First-principles data

1. CsZnPS4 in I-4: DFT-PBEsol unit cell volume (Z = 2) 407.2 Å³, volume per atom 29.09 Å³
2. SrCuZn2Sn in Imm2: DFT-PBEsol unit cell volume 204.2 Å³, number of atoms in the cell 10, volume per atom 20.42 Å³
3. Cr2Se3 in R-3c: r2SCAN+rVV10 unit cell volume (hexagonal axes) 593.7 Å³, number of atoms in the cell 30
4. Zr4IrRh3As4 in P-43m: DFT (r2SCAN) unit cell volume (Z = 1) 225.6 Å³
5. ordered Si0.5Ge0.5 in Cm: GFN1-xTB (tight binding) unit cell volume 277.1 Å³, number of atoms in the cell 12
6. LaBi2O4Cl in P4/mmm: DFT-PBEsol unit cell volume (Z = 1) 139.4 Å³
7. Co3Sb4O6F6 in R3: r2SCAN+U unit cell volume (hexagonal axes, 57 atoms) 819.7 Å³
8. NbIrCuIn in F-43m: DFT (r2SCAN) unit cell volume (Z = 4) 255.5 Å³
9. Li2CN2 in I4/mmm: WC unit cell volume 122.0 Å³, number of atoms in the cell 10
10. Sc3Ti3FeBiSb in P-62c: DFT-PBEsol unit cell volume 353.7 Å³, number of formula units Z 2
11. CsCdBrCl2 in P4/mmm: r2SCAN+rVV10 unit cell volume (Z = 1) 149.9 Å³
12. RhAl in P63/mmc: PET-OMat-S (machine-learned potential) unit cell volume (Z = 2) 56.88 Å³